{"formula": "strontium thioaluminate", "sg": "Cccm, No. 66", "case": "at a temperature of 600 K", "xc": "r²SCAN", "median speed (heat carriers along the best direction) [km/s]": 3.0, "median lifetime (heat carriers along the best direction) [ps]": 1.8}
{"formula": "BaYB12", "sg": "P4/mmm, No. 123", "xc": "r²SCAN", "remark": "metallic, and in good metals electrons carry most of the heat", "bulk over shear modulus": 1.42, "longitudinal sound speed [km/s]": 8.90, "transverse sound speed [km/s]": 5.37, "mean sound speed [km/s]": 5.93, "Debye temperature [K]": 810, "minimum lattice thermal conductivity [W/(m K)]": 2.3}
{"formula": "CoNiCu", "sg": "P3m1, No. 156", "xc": "r²SCAN", "volume [Å³ per atom]": 11}
{"formula": "NbGa3/β-Ga2O3(100) metal-semiconductor junction", "xc": "r²SCAN", "interface energy [J/m²]": 1.77}
{"formula": "LaVN2(10-10) slab", "sg": "P3121, No. 152", "case": "film thickness 16.0 Å", "xc": "PBEsol", "mean distance to the nearest neighbour [Å]": 1.995, "distance between the film's outermost nuclei [Å]": 15.33, "shortest distance between two atoms [Å]": 1.719}
{"formula": "Ga0.896In0.104Se", "sg": "P63/mmc, No. 194", "case": "configurationally random alloy", "xc": "HSE06", "gaps to the conduction edge at other points (M) [eV]": 1.90, "gaps to the conduction edge at other points (K) [eV]": 2.15}
{"formula": "hexagonal La2O3", "sg": "P-3m1", "case": "Si on La's site next to a vacancy of La", "xc": "HSE06", "remark": "the host may rearrange around Si_La–v_La(-4); Si_La–v_La(-4) may not be converged; Si_La–v_La can rearrange into a lower defect", "metastable transition level above valence band (-3/-4) [eV]": 4.60, "metastable transition level below conduction band (-3/-4) [eV]": 0.71}
{"formula": "Hf2C", "sg": "Fd-3m, No. 227", "xc": "r²SCAN", "nearest neighbours (Hf–C) [Å]": 2.26}
{"formula": "BaCl2·H2O", "sg": "Pnma", "xc": "r²SCAN", "vibrational free energy (50 K) [meV/atom]": 122, "vibrational free energy (100 K) [meV/atom]": 119, "vibrational free energy (200 K) [meV/atom]": 102, "vibrational free energy (298 K) [meV/atom]": 77, "vibrational free energy (600 K) [meV/atom]": -36, "vibrational free energy (1000 K) [meV/atom]": -234}
{"formula": "Cu2MnTiS2Se2", "sg": "Fmm2, No. 42", "xc": "PBEsol", "remark": "not the ground state; doubtful", "mean electron mass [electron masses]": 0.75}
{"formula": "Ba2HgO2Br2", "sg": "C2/m", "xc": "r2SCAN+rVV10", "elastic constant (C44) [GPa]": 20.1, "elastic constant (C55) [GPa]": 18.6, "elastic constant (C66) [GPa]": 12.4, "elastic constant (C15) [GPa]": -1.4, "elastic constant (C25) [GPa]": 3.8, "elastic constant (C35) [GPa]": -1.5}
{"formula": "BaNi8P4", "sg": "I4/m, No. 87", "xc": "r²SCAN", "volume [Å³ per atom]": 13}
{"formula": "SnGe4O9", "sg": "C2, No. 5", "case": "electrons as charge carriers", "xc": "HSE06 + spin-orbit coupling", "highest power factor over relaxation time (300 K) [×10¹⁰ W/(m K² s)]": 19, "highest power factor over relaxation time (600 K) [×10¹⁰ W/(m K² s)]": 37, "highest power factor over relaxation time (900 K) [×10¹⁰ W/(m K² s)]": 42}
{"formula": "4H-SiC", "sg": "P63mc", "case": "C on Si's site next to interstitial F", "xc": "HSE06", "remark": "C_Si–F_i can rearrange into a lower defect", "binding energy (positive if they attract) (C_Si(0) + F_i(-1) → C_Si–F_i(-1)) [eV]": -0.20}
{"formula": "SrAs2O6", "sg": "P-31m, No. 162", "case": "V(As) defect", "xc": "r2SCAN with HSE06 band edges", "unpaired electrons (charge -4)": 1, "unpaired electrons (charge -5)": 0.00}
{"formula": "CsNaTiF6", "sg": "Pbcm, No. 57", "xc": "r²SCAN", "gap slope with pressure [meV/GPa]": 21.9, "calculated gap slope with log volume [eV]": -0.68, "calculated least direct gap slope with log volume [eV]": -0.73, "hydrostatic bulk modulus [GPa]": 31.3}